Computed values

With rigid-ion Morse (force field), we obtain for Zn$_2$GeO$_4$ in I$\bar{4}$2d, no. 122 a conventional cell volume (28 atoms) of 337.3 Å³ and a volume per atom of 12.05 Å³.
Calculations on Ba$_2$SnTe$_3$ in C2/m, no. 12 with DFT-PBEsol yield a conventional cell volume (12 atoms) of 459.5 Å³.
Calculations on NiAu$_{31}$Tl$_{15}$PbSb$_4$P$_{28}$ in Pm, no. 6 with DFT (r2SCAN) yield a cell volume of 1797 Å³ and a number of formula units Z of 1.
With DFT-PBEsol, we obtain for LaYPt$_2$ in Amm2, no. 38 a unit cell volume (Z = 2) of 183.2 Å³.
With r2SCAN+rVV10, we obtain for CsSc$_3$O$_2$N$_2$ in P2$_1$/m, no. 11 a unit cell volume (32 atoms) of 509.1 Å³.
With DFT (r2SCAN), we obtain for YbAuIn in P$\bar{6}$2m, no. 189 a cell volume V (9 atoms) of 206.4 Å³.
Calculations on ZrTaO$_4$ in P2$_1$/c, no. 14 with DFT (r2SCAN) yield a volume of the unit cell (12 atoms) of 148.1 Å³ and a volume per atom of 12.34 Å³.
Calculations on LiTl$_2$NbS$_4$ in Fddd, no. 70 with r2SCAN+rVV10 yield a unit cell volume (64 atoms) of 1695 Å³ and a volume per atom of 26.49 Å³.